{"compound": "NiPtAl2O8", "space_group": "Pmmm", "method": "BEEF-vdW", "remark": "doubtful: the cell and its end members may not have kept one structure", "enthalpy of mixing ΔH_mix from the Pmmm end members PtAlO4 and NiAlO4 [meV/atom]": -9.325}